Be2GeSiN4 in I-4 | r2SCAN meta-GGA | CB to CB+1 separation ΔE at the CBM k-point: 0.00 eV | minimum splitting between the top two valence bands near the VBM: 0.00 eV | m_h* along the lightest direction: 0.87 mₑ | maximum eigenvalue of the hole effective-mass tensor: 1.09 mₑ | energy separation between the VBM and the opposite-spin valence band edge: 0.00 eV | splitting between the top two valence bands at the VBM: 0.00 eV
Fr3K2H5 in C2/m | r2SCAN+rVV10 | V/N: 28.4 A^3/atom
Y₃MgRhIr₂In₂ in Amm2 | r2SCAN meta-GGA | Y 4d contribution to N(E_F) in states per eV per Y atom: 0.68 | Rh 4d contribution to N(E_F) in states per eV per Rh atom: 0.48 | Ir 5d contribution to N(E_F) in states per eV per Ir atom: 0.38 | In 5s contribution to N(E_F) in states per eV per In atom: 0.042 | In 5p contribution to N(E_F) in states per eV per In atom: 0.62
Pd₄Ge in P1̄, (11̄1) face | r2SCAN meta-GGA | E_surf: 1.29 J m⁻²
Si₀.₅₅₁C₀.₄₄₉:H glass (11 at.% H, mass density 2.428 g cm⁻³) | r2SCAN+rVV10 (remark: a learned potential made the glass; this method failed its lab check; its conductivities tend to be low) | κ_AF at 100 K: 0.429 W/m-K | κ_AF at 150 K: 0.662 W/m-K | κ_AF at 200 K: 0.825 W/m-K | κ_AF at 250 K: 0.938 W/m-K | κ_AF at 400 K: 1.12 W/m-K | κ_AF at 500 K: 1.17 W/m-K
Na₂LaBiTe₄ in P2/m | GGA-PBEsol | E_form: -0.93 eV atom⁻¹
TiTaIr₂Co₄ in P4mm, Ru-for-Ir substitution, substituted fraction x = 1/8 | vdW-DF2 | density of electronic states g(E) within roughly 0.4 eV on either side of the Fermi level: 1.055 states/eV per atom
Cs₄CaNp₃O₁₂ in Im3̄m | r2SCAN shifted to the HSE06 gap | static refractive index n(0): 2.10 | optical permittivity ε_opt: 4.41 | n at 589 nm: 2.18 | Abbe no.: 18 | optical absorption edge at 1 μm⁻¹ (direct transitions only): 3.71 eV | theoretical absorption edge offset above E_g: 0.44 eV